[r2SCAN+U] Sr₂Cu(BO₃)₂ in C2/m, monoclinic: average Bader volume per Sr atom = 16.1 Å^3, average Bader volume per Cu atom = 10.4 Å^3, average Bader volume per B atom = 1.5 Å^3, average Bader volume per O atom = 14.1 Å^3
[r2SCAN meta-GGA] BaB₂C₂ in P4/mbm, tetragonal: average Bader volume per Ba atom = 24.4 Å^3, average Bader volume per B atom = 3.7 Å^3, average Bader volume per C atom = 17.4 Å^3
[r2SCAN meta-GGA] Ti₅RhIr₄ in P4/mmm, tetragonal: average Bader volume per Ti atom = 9.0 Å^3, average Bader volume per Rh atom = 19.6 Å^3, average Bader volume per Ir atom = 20.9 Å^3
[r2SCAN+U] Mg₃CoO₄ in Cmmm, orthorhombic: average Bader volume per Mg atom = 4.5 Å^3, average Bader volume per Co atom = 8.9 Å^3, average Bader volume per O atom = 13.2 Å^3
[r2SCAN+rVV10] Y₄SnAsTe₂ in P2/m, monoclinic: average Bader volume per Y atom = 16.8 Å^3, average Bader volume per Sn atom = 40.7 Å^3, average Bader volume per As atom = 35.6 Å^3, average Bader volume per Te atom = 41.2 Å^3
[r2SCAN meta-GGA] CaNpRh5P2 in P4/mmm: average Bader volume per Ca atom = 12.2 Å^3, average Bader volume per Np atom = 17.4 Å^3, average Bader volume per Rh atom = 16.9 Å^3, average Bader volume per P atom = 15.3 Å^3
[r2SCAN meta-GGA] Ca₂AgSn in Fm3̄m, cubic: average Bader volume per Ca atom = 15.0 Å^3, average Bader volume per Ag atom = 32.3 Å^3, average Bader volume per Sn atom = 43.7 Å^3
[r2SCAN meta-GGA] CaTiN₂ in R3̄m, rhombohedral: average Bader volume per Ca atom = 11.0 Å^3, average Bader volume per Ti atom = 7.7 Å^3, average Bader volume per N atom = 13.7 Å^3
[r2SCAN+rVV10] PdBiSb in F4̄3m, cubic: average Bader volume per Pd atom = 20.1 Å^3, average Bader volume per Bi atom = 26.2 Å^3, average Bader volume per Sb atom = 27.8 Å^3
[r2SCAN meta-GGA] Sc₂RuAg₃ in P4/mmm, tetragonal: average Bader volume per Sc atom = 10.9 Å^3, average Bader volume per Ru atom = 24.9 Å^3, average Bader volume per Ag atom = 20.0 Å^3
[r2SCAN meta-GGA] FeAu₂ in C2/m, monoclinic: average Bader volume per Fe atom = 11.0 Å^3, average Bader volume per Au atom = 18.4 Å^3
[r2SCAN+rVV10] C₈H₁₇N₅O₂ in P1̄, triclinic: average Bader volume per C atom = 7.1 Å^3, average Bader volume per H atom = 5.1 Å^3, average Bader volume per O atom = 15.9 Å^3, average Bader volume per N atom = 15.9 Å^3
[r2SCAN meta-GGA] La₃Pd₇Ga₄ in C2/m, monoclinic: average Bader volume per La atom = 20.8 Å^3, average Bader volume per Pd atom = 20.4 Å^3, average Bader volume per Ga atom = 16.0 Å^3
[r2SCAN meta-GGA] La₃Co₃Sn in P6₃/m, hexagonal: average Bader volume per La atom = 27.1 Å^3, average Bader volume per Co atom = 16.2 Å^3, average Bader volume per Sn atom = 44.2 Å^3
[r2SCAN meta-GGA] BeS in P4₂/mnm, tetragonal: average Bader volume per Be atom = 2.0 Å^3, average Bader volume per S atom = 28.2 Å^3
[r2SCAN+U] Ca₂NiTeO₆ in P2₁/c, monoclinic: average Bader volume per Ca atom = 11.3 Å^3, average Bader volume per Ni atom = 8.8 Å^3, average Bader volume per Te atom = 8.3 Å^3, average Bader volume per O atom = 12.7 Å^3
[r2SCAN meta-GGA] KBe2F5 in C2: average Bader volume per K atom = 20.3 Å^3, average Bader volume per Be atom = 1.3 Å^3, average Bader volume per F atom = 16.1 Å^3
[r2SCAN meta-GGA] Li₄ReO₅ in P1̄, triclinic: average Bader volume per Li atom = 2.9 Å^3, average Bader volume per Re atom = 9.3 Å^3, average Bader volume per O atom = 13.4 Å^3
[r2SCAN+U] Ca2CrF6 in P42/mnm: average Bader volume per Ca atom = 11.9 Å^3, average Bader volume per Cr atom = 10.8 Å^3, average Bader volume per F atom = 16.3 Å^3
[r2SCAN meta-GGA] InCr5Se8 in F-43m: average Bader volume per In atom = 21.0 Å^3, average Bader volume per Cr atom = 12.2 Å^3, average Bader volume per Se atom = 28.6 Å^3
[r2SCAN+rVV10] Bi₄GeTe₇ in P3̄m1, trigonal: average Bader volume per Bi atom = 27.2 Å^3, average Bader volume per Ge atom = 20.5 Å^3, average Bader volume per Te atom = 39.0 Å^3
[r2SCAN meta-GGA] Ca₄NiAg in C2/c, monoclinic: average Bader volume per Ca atom = 19.7 Å^3, average Bader volume per Ni atom = 41.2 Å^3, average Bader volume per Ag atom = 56.0 Å^3
[r2SCAN meta-GGA] Y6Mg5Zn in Cmmm: average Bader volume per Y atom = 22.6 Å^3, average Bader volume per Mg atom = 30.2 Å^3, average Bader volume per Zn atom = 35.4 Å^3
[r2SCAN meta-GGA] NbV3Ru2 in Cmmm: average Bader volume per Nb atom = 15.6 Å^3, average Bader volume per V atom = 10.3 Å^3, average Bader volume per Ru atom = 18.6 Å^3
[r2SCAN+rVV10] C₁₉H₁₃N₅O₂ in Cc, monoclinic: average Bader volume per C atom = 10.2 Å^3, average Bader volume per H atom = 6.1 Å^3, average Bader volume per O atom = 16.9 Å^3, average Bader volume per N atom = 14.1 Å^3
[r2SCAN meta-GGA] GdBi2O4I in P4/mmm: average Bader volume per Gd atom = 14.1 Å^3, average Bader volume per Bi atom = 20.6 Å^3, average Bader volume per O atom = 13.7 Å^3, average Bader volume per I atom = 40.5 Å^3
[r2SCAN meta-GGA] KYb(BH₄)₄ in C2/c, monoclinic: average Bader volume per K atom = 22.1 Å^3, average Bader volume per Yb atom = 13.3 Å^3, average Bader volume per B atom = 3.9 Å^3, average Bader volume per H atom = 11.2 Å^3
[r2SCAN meta-GGA] CuP₃O₈ in C2/m, monoclinic: average Bader volume per Cu atom = 20.4 Å^3, average Bader volume per P atom = 2.7 Å^3, average Bader volume per O atom = 14.1 Å^3
[r2SCAN+rVV10] Ac2Rh in R-3m: average Bader volume per Ac atom = 37.5 Å^3, average Bader volume per Rh atom = 33.2 Å^3
[r2SCAN meta-GGA] Mg₂Pd₅In in Pbam, orthorhombic: average Bader volume per Mg atom = 5.5 Å^3, average Bader volume per Pd atom = 19.8 Å^3, average Bader volume per In atom = 16.2 Å^3
[r2SCAN meta-GGA] Ba₆PtAgIn in P312, trigonal: average Bader volume per Ba atom = 43.7 Å^3, average Bader volume per Pt atom = 50.4 Å^3, average Bader volume per Ag atom = 57.2 Å^3, average Bader volume per In atom = 83.7 Å^3
[r2SCAN meta-GGA] Ba₂Pt₆SnB in R3̄m, rhombohedral: average Bader volume per Ba atom = 23.7 Å^3, average Bader volume per Pt atom = 21.9 Å^3, average Bader volume per Sn atom = 18.6 Å^3, average Bader volume per B atom = 6.1 Å^3